First-principles data

1. Hf$_{2}$Au on an O-terminated diamond(100) substrate: r²SCAN with HSE06 band edges (remark: this method failed its lab check) Schottky barrier to the conduction band 3.44 eV, Schottky barrier to the valence band 1.85 eV
2. ZrTaC2 in R-3m: r2SCAN meta-GGA ΔE$_{f}$ -0.90 eV/atom
3. Hf$_{2}$Pd$_{2}$Ge in P4/mbm, No. 127: r2SCAN meta-GGA reflectivity at 450 nm 54 %, reflectivity at 550 nm 57 %, reflectivity at 633 nm 58 %, reflectivity at 650 nm 58 %
4. Ca$_{2}$Bi$_{10}$O$_{17}$ in Cm, No. 8: r²SCAN+rVV10 hole eff. mass (a direction) 3.4 m₀, m$_{h}$* (∥ b) 8.6 m₀
5. TiV$_{2}$Fe in Immm, No. 71: r2SCAN meta-GGA zz component of the Ti electric-field-gradient tensor in its principal axis system 1.52 ×10²¹ V/m², asymmetry parameter η of the Ti EFG tensor 0.09, Ti NQCC (absolute value) 9.07 MHz, highest NQR transition frequency for Ti 1.94 MHz, zz component of the V electric-field-gradient tensor in its principal axis system -1.63 ×10²¹ V/m², asymmetry parameter η of the V EFG tensor 0.26
6. Ba$_{8}$InAl$_{2}$ in Immm, No. 71: r2SCAN meta-GGA product of resistivity and electron mean free path along the least favourable axis 93.6 ×10⁻¹⁶ Ω m², spin polarisation of the current 32 %
7. B11 TiAg in P4/nmm, +3.6% shear strain between [100] and [001]: r2SCAN meta-GGA lowest zone-centre optic mode frequency (negative when imaginary) 87.61 cm-1
8. Cs2LiScI6 in P-3m1: r²SCAN+rVV10 average Bader charge of Cs 0.85 e, average Bader charge of Li 0.90 e, average Bader charge of Sc 1.80 e, average Bader charge of I -0.73 e
9. Rh2BeSi in Fm-3m: r2SCAN meta-GGA volume per atom 11.5 A^3/atom
10. monoclinic FGaO4S (10-1) in C2/c, O-terminated, with GaSO2F beneath: r2SCAN meta-GGA O surface-atom displacement along the outward normal, referenced to the slab center 0.12 Å
11. BaAu$_{2}$InS$_{4}$ in I222, No. 23: r²SCAN+rVV10 Ba 5d partial density of states at the Fermi level per eV per Ba atom 0.028, Au 5d partial density of states at the Fermi level per eV per Au atom 0.36, In 5s partial density of states at the Fermi level per eV per In atom 0.010, In 5p partial density of states at the Fermi level per eV per In atom 0.029, S 3p partial density of states at the Fermi level per eV per S atom 0.33
12. WN$_{2}$ in Fd$\bar{3}$m, No. 227, hole carriers: r²SCAN + SOC (remark: The undoped crystal's own electrons and holes change the coefficient by 10 μV/K or more up to 10¹⁸ per cm³ at 900 K, and the second set's often at heavier doping and lower temperature too. Those values hang on the gap, and on giving electrons and holes the same relaxation time. r2SCAN usually makes a gap too narrow. HSE06 gives these bands a gap of 1.36 eV) thermopower S with 1e+18 carriers/cm³ at 300 K 633 μV K⁻¹, thermopower S with 1e+19 carriers/cm³ at 300 K 434 μV K⁻¹, thermopower S with 1e+20 carriers/cm³ at 300 K 237 μV K⁻¹, thermopower S with 1e+21 carriers/cm³ at 300 K 58 μV K⁻¹
13. YPd$_{4}$Sn in Pbam, No. 55: r2SCAN meta-GGA real permittivity ε′ at 633 nm -5.1, absorptive part ε$_{2}$ of the complex permittivity for 633 nm light 15
14. BaPtTeO6 in P312, electrons: HSE06 + SOC peak relaxation-time-normalized power factor at 300 K 10 ×10¹⁰ W/(m K² s), peak relaxation-time-normalized power factor at 600 K 24 ×10¹⁰ W/(m K² s), peak relaxation-time-normalized power factor at 900 K 31 ×10¹⁰ W/(m K² s)
15. PtCu$_{6}$Ag in P4/mmm, No. 123: r2SCAN meta-GGA Pt 5d partial density of states at the Fermi level per eV per Pt atom 0.19, Cu 3d partial density of states at the Fermi level per eV per Cu atom 0.092, Ag 4d partial density of states at the Fermi level per eV per Ag atom 0.032
16. NaBiTe2 in R3m: DFT (PBEsol) hole effective mass m$_{h}$* harmonically averaged over directions 0.598 m₀, Hill-averaged shear modulus G$_{H}$ 12.78 GPa, VRH-averaged elastic modulus E 33.56 GPa, c$_{11}$ 53.56 GPa, c$_{12}$ 19.87 GPa
17. HfTi2SiC4 in P3m1, +1.6% biaxial strain in the (0001) plane: DD-RSH-CAM calculated minimum direct band gap 1.506 eV
18. Al$_{3}$BP$_{3}$As in Pmm2, No. 25: DFT (PBEsol) (remark: doubtful) static dielectric constant 11.6
19. Bi2CuFeO6 in P21/c: r²SCANh magnetic moment 0.30 μB per atom
20. Sr$_{2}$As$_{6}$O$_{11}$ in P1, No. 1, hole carriers: HSE06 + SOC peak relaxation-time-normalized power factor at 300 K 5.1 ×10¹⁰ W/(m K² s), peak relaxation-time-normalized power factor at 600 K 7.7 ×10¹⁰ W/(m K² s), peak relaxation-time-normalized power factor at 900 K 8.3 ×10¹⁰ W/(m K² s)
21. 2H-AlP, pressure: 6 GPa: r2SCAN meta-GGA lowest zone-centre optic mode frequency (negative when imaginary) 101.3 cm-1, directionally averaged lattice thermal conductivity κ$_{L}$ at 300 K 98.19 W/(m·K), phonon thermal conductivity κ$_{ph}$ in the plane normal to c at 300 K 98.42 W/(m·K), c-axis lattice thermal conductivity at 300 K 97.73 W/(m·K), κ$_{l}$,avg (300 K, no isotope scattering) 98.19 W/(m·K); vs measured: AlP (sphalerite, F-43m) at ambient pressure: thermal conductivity 92 W/(m K) (300 K); AlP (zincblende, F-43m) at ambient pressure: thermal conductivity 0.9 W/(cm K)
22. Mg4B6O13 in I-43m, electrons: HSE06 + SOC peak relaxation-time-normalized power factor at 300 K 3.2 ×10¹⁰ W/(m K² s), peak relaxation-time-normalized power factor at 600 K 8.7 ×10¹⁰ W/(m K² s), peak relaxation-time-normalized power factor at 900 K 15 ×10¹⁰ W/(m K² s)
23. Ba5TeS4 in C2/m, electrons: r²SCAN + SOC thermopower S with 1e+18 carriers/cm³ at 300 K -502 μV K⁻¹, thermopower S with 1e+19 carriers/cm³ at 300 K -307 μV K⁻¹, thermopower S with 1e+20 carriers/cm³ at 300 K -130 μV K⁻¹, thermopower S with 1e+21 carriers/cm³ at 300 K -31 μV K⁻¹
24. CoAgCuAl in Pmmm, No. 47, with the lattice vectors of PtAgCuAl: PBEsol+SOC density of states within about 0.2 eV of the Fermi energy 0.610 states/eV per atom, max. atomic spin moment m$_{s}$ 0.001 μB